Within r²SCAN+rVV10, rhombohedral Ba4AuSb2 (R-3m, No. 166) is found to have a plasma frequency of 1.86 eV, a root-mean-square Fermi velocity of 3.00 ×10⁵ m/s, a product of resistivity and mean free path of 46.1 ×10⁻¹⁶ Ω m², a lowest free-carrier plasma energy of 1.79 eV, a largest principal plasma frequency of 1.99 eV and a product of bulk resistivity and mean free path (ρ_0λ) along the optimal axis of 44.2 ×10⁻¹⁶ Ω m². tetragonal Ti3Cu2Au (P4mm, No. 99) was studied in DFT-r2SCAN, where its plasma frequency equals 2.55 eV, its root-mean-square Fermi velocity equals 2.25 ×10⁵ m/s, its product of resistivity and mean free path equals 18.5 ×10⁻¹⁶ Ω m², its lowest free-carrier plasma energy equals 1.37 eV, its largest principal plasma frequency equals 2.97 eV and its product of bulk resistivity and mean free path (ρ_0λ) along the optimal axis equals 14.2 ×10⁻¹⁶ Ω m². tetragonal Fe3Pt12Cu (P4/mmm, No. 123) was studied in DFT-r2SCAN, where its plasma frequency equals 5.09 eV, its root-mean-square Fermi velocity equals 4.44 ×10⁵ m/s, its product of resistivity and mean free path equals 10.1 ×10⁻¹⁶ Ω m², its lowest free-carrier plasma energy equals 4.69 eV, its largest principal plasma frequency equals 5.28 eV and its product of bulk resistivity and mean free path (ρ_0λ) along the optimal axis equals 9.23 ×10⁻¹⁶ Ω m². BaSrCuGe3 (Fmmm) was studied in DFT-r2SCAN, where its plasma frequency equals 1.24 eV, its root-mean-square Fermi velocity equals 2.87 ×10⁵ m/s, its product of resistivity and mean free path equals 102 ×10⁻¹⁶ Ω m², its lowest free-carrier plasma energy equals 0.93 eV, its largest principal plasma frequency equals 1.63 eV and its product of bulk resistivity and mean free path (ρ_0λ) along the optimal axis equals 59.7 ×10⁻¹⁶ Ω m². Within DFT-r2SCAN, hexagonal La3IrSn3Ge2 (P-62m, No. 189) is found to have a plasma frequency of 2.95 eV, a root-mean-square Fermi velocity of 3.88 ×10⁵ m/s, a product of resistivity and mean free path of 24.7 ×10⁻¹⁶ Ω m², a lowest free-carrier plasma energy of 2.12 eV, a largest principal plasma frequency of 3.29 eV and a product of bulk resistivity and mean free path (ρ_0λ) along the optimal axis of 22.1 ×10⁻¹⁶ Ω m². Within DFT-r2SCAN, trigonal ZrPd3In2 (P-3m1, No. 164) is found to have a plasma frequency of 3.86 eV, a root-mean-square Fermi velocity of 4.45 ×10⁵ m/s, a product of resistivity and mean free path of 16.1 ×10⁻¹⁶ Ω m², a lowest free-carrier plasma energy of 3.56 eV, a largest principal plasma frequency of 4.01 eV and a product of bulk resistivity and mean free path (ρ_0λ) along the optimal axis of 15.0 ×10⁻¹⁶ Ω m². Within DFT-r2SCAN, tetragonal InGa5Sn4 (P4/mmm, No. 123) is found to have a plasma frequency of 10.03 eV, a root-mean-square Fermi velocity of 14.0 ×10⁵ m/s, a product of resistivity and mean free path of 7.17 ×10⁻¹⁶ Ω m², a lowest free-carrier plasma energy of 9.90 eV, a largest principal plasma frequency of 10.10 eV and a product of bulk resistivity and mean free path (ρ_0λ) along the optimal axis of 7.00 ×10⁻¹⁶ Ω m². monoclinic Y2Sc3Si4 (P2_1/c, No. 14) was studied in DFT-r2SCAN, where its plasma frequency equals 2.06 eV, its root-mean-square Fermi velocity equals 2.10 ×10⁵ m/s, its product of resistivity and mean free path equals 25.6 ×10⁻¹⁶ Ω m², its lowest free-carrier plasma energy equals 1.56 eV, its largest principal plasma frequency equals 2.28 eV and its product of bulk resistivity and mean free path (ρ_0λ) along the optimal axis equals 20.6 ×10⁻¹⁶ Ω m². Ca3PuS4 (P4/mmm) was studied in DFT-r2SCAN, where its plasma frequency equals 1.12 eV, its root-mean-square Fermi velocity equals 2.37 ×10⁵ m/s, its product of resistivity and mean free path equals 101 ×10⁻¹⁶ Ω m², its lowest free-carrier plasma energy equals 0.29 eV, its largest principal plasma frequency equals 1.36 eV and its product of bulk resistivity and mean free path (ρ_0λ) along the optimal axis equals 69.7 ×10⁻¹⁶ Ω m². Within DFT-r2SCAN, NiCoAs2S2 (P21) is found to have a plasma frequency of 1.62 eV, a root-mean-square Fermi velocity of 2.64 ×10⁵ m/s, a product of resistivity and mean free path of 56.1 ×10⁻¹⁶ Ω m², a lowest free-carrier plasma energy of 1.43 eV, a largest principal plasma frequency of 1.72 eV and a product of bulk resistivity and mean free path (ρ_0λ) along the optimal axis of 51.0 ×10⁻¹⁶ Ω m². Within DFT-r2SCAN, monoclinic Sr8ZnGa2 (C2/m, No. 12) is found to have a plasma frequency of 1.53 eV, a root-mean-square Fermi velocity of 2.71 ×10⁵ m/s, a product of resistivity and mean free path of 61.9 ×10⁻¹⁶ Ω m², a lowest free-carrier plasma energy of 1.15 eV, a largest principal plasma frequency of 1.79 eV and a product of bulk resistivity and mean free path (ρ_0λ) along the optimal axis of 49.1 ×10⁻¹⁶ Ω m². Within DFT-r2SCAN, TiFeGa5 (P4/mmm) is found to have a plasma frequency of 3.41 eV, a root-mean-square Fermi velocity of 4.39 ×10⁵ m/s, a product of resistivity and mean free path of 19.9 ×10⁻¹⁶ Ω m², a lowest free-carrier plasma energy of 3.19 eV, a largest principal plasma frequency of 3.51 eV and a product of bulk resistivity and mean free path (ρ_0λ) along the optimal axis of 18.8 ×10⁻¹⁶ Ω m². Within DFT-r2SCAN, Ba2AlGe2 (Ibam) is found to have a plasma frequency of 2.65 eV, a root-mean-square Fermi velocity of 4.05 ×10⁵ m/s, a product of resistivity and mean free path of 30.0 ×10⁻¹⁶ Ω m², a lowest free-carrier plasma energy of 1.35 eV, a largest principal plasma frequency of 3.84 eV and a product of bulk resistivity and mean free path (ρ_0λ) along the optimal axis of 15.5 ×10⁻¹⁶ Ω m². Within DFT-r2SCAN, tetragonal YSc4Ni5 (P4/mmm, No. 123) is found to have a plasma frequency of 5.02 eV, a root-mean-square Fermi velocity of 5.14 ×10⁵ m/s, a product of resistivity and mean free path of 10.5 ×10⁻¹⁶ Ω m², a lowest free-carrier plasma energy of 2.95 eV, a largest principal plasma frequency of 5.78 eV and a product of bulk resistivity and mean free path (ρ_0λ) along the optimal axis of 8.09 ×10⁻¹⁶ Ω m². Within DFT-r2SCAN, tetragonal LaNiCuSi2 (I-4m2, No. 119) is found to have a plasma frequency of 5.20 eV, a root-mean-square Fermi velocity of 6.42 ×10⁵ m/s, a product of resistivity and mean free path of 12.1 ×10⁻¹⁶ Ω m², a lowest free-carrier plasma energy of 4.77 eV, a largest principal plasma frequency of 5.96 eV and a product of bulk resistivity and mean free path (ρ_0λ) along the optimal axis of 9.47 ×10⁻¹⁶ Ω m². Within DFT-r2SCAN, Ca2Zn4Ge3Si (P-4m2) is found to have a plasma frequency of 5.02 eV, a root-mean-square Fermi velocity of 10.1 ×10⁵ m/s, a product of resistivity and mean free path of 21.8 ×10⁻¹⁶ Ω m², a lowest free-carrier plasma energy of 1.63 eV, a largest principal plasma frequency of 6.04 eV and a product of bulk resistivity and mean free path (ρ_0λ) along the optimal axis of 15.5 ×10⁻¹⁶ Ω m².